DFT results

1. BiTeI (bismuth tellurium iodide) (P3m1), neutral v<sub>Bi</sub>, 27-atom host supercell, chemical potentials taken from the elemental phases: PBE+D3 (remark: doubtful: it includes the strain energy of another functional's geometry) energy of formation 3.31 eV